We ran r2SCAN on MgPt5P (P4/mmm) and found that its percentage of the positive CTE contribution offset by negative-Grüneisen modes at 300 K (r2SCAN) is 0.00 %, its direction-averaged CLTE at 300 K (full QHA with r2SCAN) is 10.3 ppm/K and its isentropic pressure derivative of temperature (∂T/∂p)_S at 300 K (r2SCAN meta-GGA) is 3.32 K/GPa.
We ran r2SCAN on LaHf3N4 (P63/mmc) and found that its percentage of the positive CTE contribution offset by negative-Grüneisen modes at 300 K (r2SCAN) is 0.00 % and its direction-averaged CLTE at 300 K (full QHA with r2SCAN) is 7.2 ppm/K.
When HoBO3 (R-3c) is calculated with r2SCAN, the percentage of the positive CTE contribution offset by negative-Grüneisen modes at 300 K (r2SCAN) is 35 % and the direction-averaged CLTE at 300 K (full QHA with r2SCAN) is 2.7 ppm/K.
When InSCl (P21/c) is calculated with r²SCAN+rVV10, the percentage of the positive CTE contribution offset by negative-Grüneisen modes at 300 K (r2SCAN) is 0.00 %.